Simulation summary

PBEsol run on CdZnSe2 (#156) finished: conventional cell volume = 403.0 Å³, number of atoms in the cell = 16
r2SCANh run on Lu2MgTaO5N (#4) finished: conventional cell volume (20 atoms) = 230.2 Å³, volume per atom = 11.51 Å³
PBE run on Au2TiMoO6 (#123) finished: conventional cell volume = 121.1 Å³, number of formula units Z = 1, volume per atom = 12.11 Å³
PBEsol run on PtNi3GeSi (P3m1) finished: conventional cell volume = 71.44 Å³, number of formula units Z = 1
r2SCAN run on Nb2CSi (#166) finished: conventional cell volume (hexagonal axes) = 170.2 Å³, number of formula units Z = 3, volume per atom = 14.18 Å³
PBE run on TiSi (titanium monosilicide) (#65) finished: conventional cell volume (Z = 2) = 58.61 Å³
PET-OMat-S (machine-learned potential) run on ScTaMnCo (P4mm) finished: conventional cell volume (4 atoms) = 59.36 Å³
rigid-ion Morse (force field) run on MgZn6O7 (#160) finished: conventional cell volume (hexagonal axes, 42 atoms) = 492.1 Å³